Calculated properties

SrAg2O4 (I4_1/a); r2SCANh; calculated smallest direct gap 2.27 eV; D_calc 6.40 g/cm³
ordered Cd0.5Mg0.5S (Pmn2_1), +1.2% uniaxial strain along [001]; r2SCAN; lowest zone-centre optic mode frequency (negative when imaginary) 49.54 cm^-1; relative permittivity εr (electronic contribution, averaged over directions) 4.516; long-wavelength refractive index n∞ averaged over polarisation directions 2.125
LaIrAs (I41md); r2SCAN; volume-normalised absorption cross-section of a small spherical particle in water over 400–700 nm 16 μm²/μm³; volume-normalised absorption cross-section of a small spherical particle in water over 700–1350 nm 5.4 μm²/μm³
K6BaI8 (Fm-3m); r2SCAN+rVV10; mean net atomic charge of K from Bader analysis 0.83 e; mean net atomic charge of Ba from Bader analysis 1.49 e; mean net atomic charge of I from Bader analysis -0.81 e